DFT results

According to RPA+ on r²SCAN's orbitals, migration of the In interstitial in polar orthorhombic HfO2 (charge state +3) (remark: r2SCAN's barrier changed by +0.53 eV from the smaller supercell to the larger, so it may not be converged in the cell's size; this method missed its lab check) has a migration barrier (along [0 0 1]) of 2.23 eV.
According to RPA+ on r²SCAN's orbitals, Si-vacancy-assisted migration of Si-site P in 3C-SiC (charge state 0, unpaired electrons: 1) (remark: The program warned of lost_moment; this method missed its lab check) has a migration barrier (in all three dimensions) of 5.12 eV.
At the HSE06 level, O-vacancy-assisted migration of O-site Cl in bixbyite Y2O3 (charge state +1) (remark: At the highest saddle the closed shell isn't the lowest electronic state; If the spin changes on the way, to 2 unpaired electrons, the barrier in r2SCAN could be as low as 2.29 eV) shows a migration barrier (in all three dimensions) of 2.50 eV and a top of the highest hop in which the guest moves of 2.18 eV.
At the HSE06 level, migration of the Ge interstitial in rutile TiO2 (charge state +4) (remark: The test that the top is a first-order saddle didn't settle) shows a migration barrier (along [0 0 1]) of 0.25 eV.
According to HSE06, F migration by the vacancy mechanism in In2O3 (Ia-3) (bixbyite, on O's site, paired with a vacancy of O, charge +1) (remark: r2SCAN's barrier changed by -0.48 eV from the smaller supercell to the larger, so it may not be converged in the cell's size; The final single points moved r2SCAN's barrier by +0.17 eV, so it depends on the k-points, or on which electronic state a run finds; At the lowest form or the saddle a carrier is only weakly bound, and spreads over much of the supercell) has a migration barrier (in all three dimensions) of 1.43 eV and a top of the highest hop in which the guest moves of 1.12 eV.
According to r²SCAN on a learned potential's paths, Ca vacancy hopping in calcium aluminum oxide (CaAl2O4) (P21/m) (ion charge: 2, path: the easiest) has a migration barrier of 1.39 eV.
At the HSE06 level, migration of the Cl interstitial in diamond-cubic C (charge state +1) (remark: In earlier runs, with the minimum in another orientation, r2SCAN's value in the smaller cell differed from the larger cell's by 0.24 eV; not checked against measurements) shows a migration barrier (in all three dimensions) of 0.84 eV.
At the r²SCAN level, migration of the Sn interstitial in indium phosphide (InP) (charge state 0) shows a migration barrier (in all three dimensions) of 0.84 eV.
According to HSE06, Ga-vacancy-assisted migration of Ga-site Zn in β-Ga2O3 (charge state -4) (remark: The guest and the vacancy have formal charges of one sign, so they may repel, and be kept together only by the definition) has a migration barrier (along [0 0 1]) of 2.14 eV and a top of the highest hop in which the guest moves of 1.19 eV.
At the r²SCAN+rVV10 on a learned potential's paths level, In vacancy hopping in InSbS3 (Pnma) (ion charge: 3, path: the easiest) shows a migration barrier of 1.20 eV.
According to RPA+ on HSE06's orbitals, migration of the N interstitial in Si (charge state -1) (remark: HSE06's gap at that k-point is only 0.20 eV in one structure, and the RPA is unsure at small gaps; HSE06's own value at that k-point differs by 0.67 eV from that with the cell's usual sampling, so the defect's levels disperse or its state differs; The program warned of excitonic_instability) has a migration barrier (in all three dimensions) of 0.41 eV.
At the HSE06 level, P-vacancy-assisted migration of P-site S in gallium phosphide (GaP) (charge state +2) (remark: The guest and the vacancy have formal charges of one sign, so they may repel, and be kept together only by the definition; this method missed its lab check) shows a migration barrier (in all three dimensions) of 2.67 eV.
At the r²SCAN on a learned potential's paths level, O migration by the vacancy mechanism in Sr6ZrO8 (Fm-3m) (charge: -2, path: the easiest) shows a migration barrier of 2.13 eV.
At the HSE06 level, migration of the Sb interstitial in rhombohedral YOF (charge state -1) (remark: In r2SCAN the search met a form with two or more host atoms on other elements' sites, 1.8 eV under the path's top) shows a migration barrier (within the (0 0 1) plane) of 1.75 eV.
According to HSE06, migration of the N interstitial in cadmium telluride (CdTe) (charge state 0, unpaired electrons: 1) (remark: The search reached its limit of time before it had tried every likely hop, so a lower path is likelier than usual; this method missed its lab check) has a migration barrier (in all three dimensions) of 0.96 eV.
According to HSE06 on a learned potential's paths, migration of the Eu interstitial in Eu4OBr6 (P63mc) (ion charge: 2, path: the easiest) has a migration barrier of 1.92 eV.